Q: What does GGA-PBEsol give for BaCdO₂ (P4/mmm, tetragonal)?
A: The density is 6.843 g/cm³, the mean distance to the nearest neighbour is 2.559 Å, the mean distance from Cd to its 6 nearest neighbours is 2.576 Å and the mean distance from Ba to its 6 nearest neighbours is 2.576 Å.

Q: What does r²SCAN give for rhombohedral chromic sulfide (R3̄, rhombohedral)?
A: The density is 3.86 g/cm³ and the cohesive energy is 4.21 eV/atom.
As measured, it has a density of 3.92 g/cm³ (rhombohedral, theoretical density). As measured, Cr2S3 (phase not stated) has a cohesive energy of 4.05 eV per atom (heats of formation).